DFT results

K2WCl6 in Fm-3m by PBE => unit cell volume (36 atoms) 997.0 Å³, volume per atom 27.69 Å³